Calculated properties

C12H15Cl2NO2S (Cc) was studied in r²SCAN+rVV10, where its 2p orbital population per N atom (occupied states) equals 3.9, its occupied N 2p band center relative to the valence band maximum equals -4.48 eV, its 3p orbital population per S atom (occupied states) equals 1.6, its occupied S 3p band center relative to the valence band maximum equals -7.17 eV, its 3p orbital population per Cl atom (occupied states) equals 5.0 and its occupied Cl 3p band center relative to the valence band maximum equals -2.83 eV.
calciolangbeinite (K2Ca2S3O12) (P212121) was studied in r2SCAN meta-GGA, where its 3p orbital population per K atom (occupied states) equals 6.0, its occupied K 3p band center relative to the valence band maximum equals -10.94 eV, its 3p orbital population per S atom (occupied states) equals 1.2, its occupied S 3p band center relative to the valence band maximum equals -5.80 eV, its 2p orbital population per O atom (occupied states) equals 5.0 and its occupied O 2p band center relative to the valence band maximum equals -2.47 eV.
Within r²SCAN+U, PuRb4O5 (I4) is found to have an EFG Vzz (Rb) of -7.24 ×10²¹ V/m², a ηQ(Rb) of 0.68, an absolute value of eQV_zz/h at the rubidium nucleus of 23.4 MHz and a highest Rb NQR frequency of 12.6 MHz.
C6H11NO5 (P1) was studied in r²SCAN+rVV10, where its calculated electronic band gap equals 5.26 eV.
Within r²SCAN+rVV10, In3Gd (Pm-3m) is found to have a Gd spin moment of 7.22 μB.
PtRb2H6 (Fm-3m) was studied in HSE06 hybrid DFT, where its calculated widest DOS gap near the Fermi level EF equals 5.060 eV and its calculated electronic gap between occupied and empty levels equals 5.060 eV.
Within r2SCAN meta-GGA, InIr4Ti5 (P4/mmm) is found to have a real part ε1 of the complex permittivity for 633 nm light of 15 and an Im(ε) at 633 nm of 25.
ordered Hf0.75Ti0.25V2 (Cm) was studied in r2SCAN meta-GGA, where its 5d orbital population per Hf atom (occupied states) equals 3.1, its occupied Hf 5d band centre relative to EF equals -1.33 eV, its 3d orbital population per Ti atom (occupied states) equals 2.8, its occupied Ti 3d band centre relative to EF equals -1.00 eV, its 3d orbital population per V atom (occupied states) equals 4.0 and its occupied V 3d band centre relative to EF equals -1.20 eV.
BiSO4F (C2/m) was studied in r2SCAN meta-GGA, where its energy above hull (E_hull) equals 12 meV/atom, its crystal binding energy relative to isolated atoms equals 4.17 eV/atom, its density ρ equals 5.24 g/cm3 and its ΔEf with SOC equals -1.588 eV/atom.
Within r2SCAN meta-GGA, CaLiP (Pnma) is found to have an average QTAIM atomic volume of Li of 3.6 Å^3, an average QTAIM atomic volume of Ca of 14.2 Å^3 and an average QTAIM atomic volume of P of 39.2 Å^3.
A Mo dopant on a vanadium site (Mo_{V}) in alpha-V2Mg2O7 (site multiplicity 4, Wyckoff letter e, coordinates 0.36 0.74 0.03) was studied in r²SCAN with HSE06 band edges (remark: further charges may be stable), where its ZPL energy for hole capture by the 0 charge state equals 3.63 eV, its E_rel (h⁺ capture at q = 0) equals 0.57 eV, its average phonon energy for hole capture in charge state 0 equals 91 meV, its lower bound to the Huang-Rhys S factor for hole capture at a centre in charge state 0 equals 6.2, its classical barrier for nonradiative hole capture in charge state 0 equals 4.16 eV and its emission maximum assuming radiative hole capture by a center of charge 0 equals 3.07 eV.
A N dopant on a Se site (NSe) in CuY3GeSe7 (P63) (6c site (0.09, 0.57, 0.75), most favorable growth conditions for this defect) was studied in r²SCAN with HSE06 band edges (remark: further charges may be stable), where its formation energy for EF in the middle of the band gap equals 2.30 eV.
Within r2SCAN meta-GGA, AuCuZr6 (Pm-3) is found to have a 4d orbital population per Zr atom (occupied states) of 3.2, an occupied Zr 4d band centre relative to EF of -1.27 eV, a 3d orbital population per Cu atom (occupied states) of 9.6, an occupied Cu 3d band centre relative to EF of -3.00 eV, a 5d orbital population per Au atom (occupied states) of 9.4 and an occupied Au 5d band centre relative to EF of -5.14 eV.
V3CrS8 (P-6m2) was studied in r²SCAN+rVV10, where its Cr 3d PDOS at EF (states/eV/Cr atom) equals 0.067, its V 3d PDOS at EF (states/eV/V atom) equals 0.32 and its S 3p PDOS at EF (states/eV/S atom) equals 0.030.
Within HSE06+SOC, electrons in SrLu2O4 (Cmcm) is found to have a highest power factor normalised by the relaxation time at 300 K of 3.8 ×10¹⁰ W/(m K² s), a highest power factor normalised by the relaxation time at 600 K of 11 ×10¹⁰ W/(m K² s) and a highest power factor normalised by the relaxation time at 900 K of 19 ×10¹⁰ W/(m K² s).
Within r2SCAN meta-GGA, the 193Ir Mössbauer parameters of PdIrMg4Si2 (P-6m2) is found to have a δIS (Ir, rel. to Ir metal) of 0.58 mm/s.
Within r2SCAN meta-GGA, CoTiZr (P4/nmm) is found to have a real part ε1 of the complex permittivity for 633 nm light of 7.2 and an Im(ε) at 633 nm of 27.
Within r2SCAN meta-GGA, Ta5Nb4Au (P4/mmm) is found to have a ⟨q_Bader⟩(Ta) of 0.17 e, a ⟨q_Bader⟩(Nb) of 0.13 e and a ⟨q_Bader⟩(Au) of -1.38 e.
AlSrSiN3 (Cc) was studied in HSE06 hybrid DFT, where its calculated lowest direct bandgap equals 4.73 eV and its calculated energy gap including spin-orbit interaction equals 4.60 eV.
Within r²SCAN+SOC, p-type transport in TbKGeS4 (P21) is found to have a S at carrier concentration 1e+18 cm⁻³ and T = 900 K of 715 uV/K, a S at carrier concentration 1e+19 cm⁻³ and T = 900 K of 517 uV/K, a S at carrier concentration 1e+20 cm⁻³ and T = 900 K of 320 uV/K and a S at carrier concentration 1e+21 cm⁻³ and T = 900 K of 142 uV/K.
SnCdBa (P63mc) was studied in WC (remark: without LO-TO splitting), where its highest Γ-point phonon frequency equals 148 cm⁻¹.
Within r2SCAN meta-GGA, Nb3NaO8 (Ibam) is found to have a K/G of 3.56, a longitudinal sound velocity of 6.97 km/s, a transverse sound velocity of 3.15 km/s, a Debye-averaged speed of sound of 3.55 km/s, a characteristic Debye temperature Θ of 473 K and a κ_min of 1.5 W/m·K.
Within r²SCAN+U, Mn2PO4Cl (Pna21) is found to have a 3d orbital population per Mn atom (occupied states) of 5.2, an occupied Mn 3d band center relative to the valence band maximum of -2.18 eV, a 3p orbital population per P atom (occupied states) of 1.0, an occupied P 3p band center relative to the valence band maximum of -6.09 eV, a 2p orbital population per O atom (occupied states) of 5.1 and an occupied O 2p band center relative to the valence band maximum of -3.88 eV.
P-type transport in ordered In0.875Al0.125P (F-43m) was studied in HSE06+SOC, where its highest power factor normalised by the relaxation time at 300 K equals 14 ×10¹⁰ W/(m K² s), its highest power factor normalised by the relaxation time at 600 K equals 42 ×10¹⁰ W/(m K² s) and its highest power factor normalised by the relaxation time at 900 K equals 69 ×10¹⁰ W/(m K² s).
Within r2SCAN meta-GGA, Al4Ag4La3 (Immm) is found to have a plasma energy of 3.55 eV, a vF,rms of 3.84 ×10⁵ m/s, a ρ0λ product of 16.3 ×10⁻¹⁶ Ω m², a plasma frequency along the direction where it is lowest of 2.79 eV, a ħω_p (max) of 4.50 eV and a resistivity–mean free path product along the best axis of 9.69 ×10⁻¹⁶ Ω m².
The (111) surface plane of Cu3Ti2 (P4/nmm) was studied in DFT (PBEsol), where its surface energy γ equals 2.10 J/m^2.
Within HSE06 hybrid DFT, RhPtF6 (P-1) is found to have a high-frequency relative permittivity of 3.86, an index of refraction (n) of 1.96, a birefringence of 0.156, a normal-incidence reflectivity from ε∞ of 0.106 and an electronic polarisability of 11.6 Å³ per formula unit.
Cs5AuAs2 (R-3m) was studied in DFT (PBEsol), where its bulk elastic modulus equals 17 GPa.
Within r2SCAN meta-GGA, InAg2GdO4 (P-3m1) is found to have an energy above hull (E_hull) of 37 meV/atom, a crystal binding energy relative to isolated atoms of 4.72 eV/atom and a density ρ of 7.15 g/cm3.
Within MACE-MPA-0 (machine-learned potential), In3AlPAs3 (R3m) (-3% uniaxial strain along [1-100]) is found to have a lowest q = 0 optical phonon frequency ν_opt (minus sign if imaginary) of 36.19 cm⁻¹.
MnPt4Zn5 (Pmma) was studied in r2SCAN meta-GGA, where its DOS at EF equals 0.33 per eV per atom.
Within r2SCAN meta-GGA, PuFr2O4 (I4/mmm) is found to have an energy above hull (E_hull) of 0.0 meV/atom, a density ρ of 8.32 g/cm3 and a ΔEf with SOC of -2.455 eV/atom.